Computed values

formula; symmetry; theory; result; measured
orthorhombic CoCsF6Pd; Imma; r2SCAN+U; "me* (DOS) 8.9 m₀; conduction-band effective DOS at 300 K 6.7e+20 per cm³; energy separation to the next conduction band of the same spin 0.45 eV; effective mass of holes 3.3 m₀; valence band DOS mass 6.0 m₀; effective valence band density of states (300 K) 3.7e+20 per cm³"; -
triclinic C3H5N9; P-1; r2SCAN+rVV10; "me* (DOS) 3.0 m₀; conduction-band effective DOS at 300 K 1.3e+20 per cm³; spacing of the two lowest CBs 0.48 eV; effective mass of holes 6.8 m₀; valence band DOS mass 6.7 m₀; effective valence band density of states (300 K) 4.4e+20 per cm³"; -
orthorhombic O2Ti; Pnma; r²SCAN; "me* (DOS) 6.2 m₀; conduction-band effective DOS at 300 K 3.8e+20 per cm³; spacing of the two lowest CBs 0.00 eV; effective mass of holes 3.6 m₀; valence band DOS mass 8.1 m₀; effective valence band density of states (300 K) 5.7e+20 per cm³"; O2Ti (anatase, I41/amd): hole mass 0.8 m_e (298 K)
monoclinic AuKS3; C2/c; r2SCAN+rVV10; "me* (DOS) 2.7 m₀; conduction-band effective DOS at 300 K 1.1e+20 per cm³; spacing of the two lowest CBs 0.43 eV; effective mass of holes 1.7 m₀; valence band DOS mass 3.7 m₀; effective valence band density of states (300 K) 1.8e+20 per cm³"; -
monoclinic Cl2F2Hf; P2/c; r2SCAN+rVV10; "me* (DOS) 2.6 m₀; conduction-band effective DOS at 300 K 1.1e+20 per cm³; spacing of the two lowest CBs 0.09 eV; effective mass of holes 3.4 m₀; valence band DOS mass 11 m₀; effective valence band density of states (300 K) 9.3e+20 per cm³"; -
monoclinic Ba3K4O8Pa; C2/m; r²SCAN; "me* (DOS) 2.5 m₀; conduction-band effective DOS at 300 K 9.9e+19 per cm³; energy separation to the next conduction band of the same spin 3.21 eV; energy separation to the opposite-spin conduction band minimum 3.13 eV; effective mass of holes 2.6 m₀; valence band DOS mass 3.4 m₀"; -
monoclinic F7K2RbZr; Cm; r²SCAN; "me* (DOS) 0.77 m₀; conduction-band effective DOS at 300 K 1.7e+19 per cm³; spacing of the two lowest CBs 0.12 eV; effective mass of holes 30 m₀; valence band DOS mass 21 m₀; effective valence band density of states (300 K) 2.5e+21 per cm³"; -
monoclinic BaF8In2Zr; P2/m; r²SCAN; "me* (DOS) 0.82 m₀; conduction-band effective DOS at 300 K 1.9e+19 per cm³; spacing of the two lowest CBs 0.92 eV; effective mass of holes 1.6 m₀; valence band DOS mass 1.9 m₀; effective valence band density of states (300 K) 6.5e+19 per cm³"; -
triclinic AsCr2O6Tc; P1; r2SCAN+U; "me* (DOS) 2.0 m₀; conduction-band effective DOS at 300 K 7.3e+19 per cm³; energy separation to the next conduction band of the same spin 0.43 eV; energy separation to the opposite-spin conduction band minimum 1.14 eV; effective mass of holes 5.6 m₀; valence band DOS mass 6.0 m₀"; -
orthorhombic BrClRa; Pnma; r2SCAN+rVV10; "me* (DOS) 0.60 m₀; conduction-band effective DOS at 300 K 1.2e+19 per cm³; spacing of the two lowest CBs 0.08 eV; effective mass of holes 1.9 m₀; valence band DOS mass 2.0 m₀; effective valence band density of states (300 K) 7.3e+19 per cm³"; -
K2AsS3; C2/m; r2SCAN+rVV10; "me* (DOS) 1.3 m₀; conduction-band effective DOS at 300 K 3.5e+19 per cm³; spacing of the two lowest CBs 1.09 eV; effective mass of holes 3.3 m₀; valence band DOS mass 5.1 m₀; effective valence band density of states (300 K) 2.9e+20 per cm³"; -
trigonal I6Mg2Mn; P-31m; r2SCAN+U+rVV10; "me* (DOS) 2.0 m₀; conduction-band effective DOS at 300 K 6.9e+19 per cm³; energy separation to the next conduction band of the same spin 0.12 eV; effective mass of holes 2.7 m₀; valence band DOS mass 6.8 m₀; effective valence band density of states (300 K) 4.4e+20 per cm³"; -
rhombohedral NSTa; R-3m; r2SCAN+rVV10; "me* (DOS) 2.0 m₀; conduction-band effective DOS at 300 K 7.2e+19 per cm³; spacing of the two lowest CBs 0.00 eV; effective mass of holes 1.1 m₀; valence band DOS mass 3.2 m₀; effective valence band density of states (300 K) 1.4e+20 per cm³"; -
monoclinic O8SrTe2U; C2/m; r2SCAN+rVV10; "me* (DOS) 34 m₀; conduction-band effective DOS at 300 K 4.9e+21 per cm³; spacing of the two lowest CBs 0.17 eV; effective mass of holes 2.2 m₀; in-plane hole effective mass m*h,∥ 3.8 m₀; valence band DOS mass 3.3 m₀"; -
K2U3SnS8; R3m; r2SCAN+rVV10; "me* (DOS) 5.5 m₀; conduction-band effective DOS at 300 K 3.2e+20 per cm³; energy separation to the next conduction band of the same spin 0.03 eV; energy separation to the opposite-spin conduction band minimum 0.71 eV; effective mass of holes 8.5 m₀; valence band DOS mass 7.0 m₀"; -
monoclinic GaLi4O6Ru; C2; r²SCAN; "me* (DOS) 10 m₀; conduction-band effective DOS at 300 K 8e+20 per cm³; energy separation to the next conduction band of the same spin 0.07 eV; effective mass of holes 5.0 m₀; valence band DOS mass 5.0 m₀; effective valence band density of states (300 K) 2.8e+20 per cm³"; -
C9H21Bi; Pc; r2SCAN+rVV10; "me* (DOS) 3.0 m₀; conduction-band effective DOS at 300 K 1.3e+20 per cm³; spacing of the two lowest CBs 0.12 eV; effective mass of holes 3.0 m₀; valence band DOS mass 6.8 m₀; effective valence band density of states (300 K) 4.5e+20 per cm³"; -
Li2Hg2TeO6; C2/m; r²SCAN; "me* (DOS) 0.70 m₀; conduction-band effective DOS at 300 K 1.5e+19 per cm³; spacing of the two lowest CBs 2.88 eV; effective mass of holes 3.1 m₀; valence band DOS mass 6.8 m₀; effective valence band density of states (300 K) 4.5e+20 per cm³"; -
hexagonal CuGeSe7Y3; P6_3; r²SCAN; "me* (DOS) 0.83 m₀; conduction-band effective DOS at 300 K 1.9e+19 per cm³; spacing of the two lowest CBs 0.45 eV; effective mass of holes 0.98 m₀; valence band DOS mass 1.7 m₀; effective valence band density of states (300 K) 5.6e+19 per cm³"; -
LiCoSe2; P-3m1; r²SCAN; "me* (DOS) 3.3 m₀; conduction-band effective DOS at 300 K 1.5e+20 per cm³; spacing of the two lowest CBs 0.00 eV; effective mass of holes 0.73 m₀; valence band DOS mass 3.2 m₀; effective valence band density of states (300 K) 1.5e+20 per cm³"; -
monoclinic GdO2; C2/m; r²SCAN; "me* (DOS) 3.2 m₀; conduction-band effective DOS at 300 K 1.5e+20 per cm³; energy separation to the next conduction band of the same spin 0.44 eV; effective mass of holes 1.7 m₀; valence band DOS mass 3.4 m₀; effective valence band density of states (300 K) 1.5e+20 per cm³"; -
Rb3La2InS6; C2/m; r2SCAN+rVV10; "me* (DOS) 2.7 m₀; conduction-band effective DOS at 300 K 1.1e+20 per cm³; spacing of the two lowest CBs 0.83 eV; effective mass of holes 2.9 m₀; valence band DOS mass 3.8 m₀; effective valence band density of states (300 K) 1.8e+20 per cm³"; -
rhombohedral CSY2; R3m; r²SCAN; "me* (DOS) 0.91 m₀; conduction-band effective DOS at 300 K 2.2e+19 per cm³; spacing of the two lowest CBs 3.21 eV; effective mass of holes 0.63 m₀; valence band DOS mass 2.2 m₀; effective valence band density of states (300 K) 8e+19 per cm³"; -
tetragonal CaIn2Te4; I4/m; r2SCAN+rVV10; "me* (DOS) 0.30 m₀; conduction-band effective DOS at 300 K 4.1e+18 per cm³; spacing of the two lowest CBs 1.63 eV; effective mass of holes 0.53 m₀; valence band DOS mass 1.1 m₀; effective valence band density of states (300 K) 2.8e+19 per cm³"; -
monoclinic O9Rb6Te2; C2/c; r²SCAN; "me* (DOS) 0.79 m₀; conduction-band effective DOS at 300 K 1.8e+19 per cm³; spacing of the two lowest CBs 0.48 eV; effective mass of holes 26 m₀; valence band DOS mass 12 m₀; effective valence band density of states (300 K) 1e+21 per cm³"; -
monoclinic Ag2Ba2NpS5; C2/m; r2SCAN+rVV10; "me* (DOS) 4.8 m₀; conduction-band effective DOS at 300 K 2.7e+20 per cm³; energy separation to the next conduction band of the same spin 0.00 eV; energy separation to the opposite-spin conduction band minimum 0.76 eV; effective mass of holes 1.1 m₀; valence band DOS mass 0.79 m₀"; -
orthorhombic CaCuLaS2Te; Cmcm; r2SCAN+rVV10; "me* (DOS) 1.2 m₀; conduction-band effective DOS at 300 K 3.3e+19 per cm³; spacing of the two lowest CBs 0.25 eV; effective mass of holes 0.60 m₀; valence band DOS mass 1.2 m₀; effective valence band density of states (300 K) 3.3e+19 per cm³"; -
rhombohedral Br8In3MnTl3; R-3m; r2SCAN+U+rVV10; "me* (DOS) 0.29 m₀; conduction-band effective DOS at 300 K 3.9e+18 per cm³; energy separation to the next conduction band of the same spin 0.38 eV; effective mass of holes 0.65 m₀; valence band DOS mass 1.1 m₀; effective valence band density of states (300 K) 2.7e+19 per cm³"; -
BiNb3O9; P21/m; r²SCAN; "me* (DOS) 2.3 m₀; conduction-band effective DOS at 300 K 8.6e+19 per cm³; spacing of the two lowest CBs 0.02 eV; effective mass of holes 2.2 m₀; valence band DOS mass 3.9 m₀; effective valence band density of states (300 K) 1.9e+20 per cm³"; -
trigonal Ba2Bi2Se5; P-3m1; r2SCAN+rVV10; "me* (DOS) 0.38 m₀; conduction-band effective DOS at 300 K 5.8e+18 per cm³; spacing of the two lowest CBs 0.03 eV; effective mass of holes 0.73 m₀; valence band DOS mass 0.99 m₀; effective valence band density of states (300 K) 2.5e+19 per cm³"; -
hexagonal OSeSrZn; P6_3mc; r²SCAN; "me* (DOS) 0.23 m₀; conduction-band effective DOS at 300 K 2.7e+18 per cm³; spacing of the two lowest CBs 0.44 eV; effective mass of holes 0.96 m₀; valence band DOS mass 1.7 m₀; effective valence band density of states (300 K) 5.7e+19 per cm³"; -
triclinic Ag2Co3O14P4; P-1; r2SCAN+U; "me* (DOS) 0.96 m₀; conduction-band effective DOS at 300 K 2.4e+19 per cm³; energy separation to the next conduction band of the same spin 0.73 eV; effective mass of holes 8.7 m₀; valence band DOS mass 5.9 m₀; effective valence band density of states (300 K) 3.6e+20 per cm³"; -